HSE06 gives a random alloy of PbZr0.25Hf0.75O3 [Pbam] an energy gap to the conduction band edge at the zone-boundary point k = (0.5, 0, 0) of 4.06 eV. HSE06 gives a statistically disordered mixed crystal of GaSb0.378P0.622 [F-43m, no. 216] a L-valley energy gap measured from the VBM of 1.61 eV, a conduction band edge near k = (0.85, 0, 0) relative to the VBM of 1.66 eV and a conduction band edge near k = (0.35, 0.35, 0.35) relative to the VBM of 1.76 eV. HSE06 gives a random alloy of CuSc0.733Ga0.267O2 [R-3m] an energy gap to the conduction band edge at the zone-boundary point k = (0.5, 0, 0.5) of 3.61 eV.